First-principles data

[r²SCAN] Ca4MgRu [C2/c]: energy above the ground-state hull = 79 meV atom⁻¹, crystal binding energy relative to isolated atoms = 2.68 eV per atom, N(EF) = 0.69 per eV per atom, bare linear specific-heat coefficient γb = 9.78 mJ/(mol K²), theoretical density = 2.53 g/cm3
[r²SCAN] Au8BaNi4 [I4/mmm]: energy above the ground-state hull = 114 meV atom⁻¹, crystal binding energy relative to isolated atoms = 3.81 eV per atom, N(EF) = 0.54 per eV per atom, bare linear specific-heat coefficient γb = 16.4 mJ/(mol K²), theoretical density = 14.55 g/cm3, E_form (SOC) = -0.120 eV per atom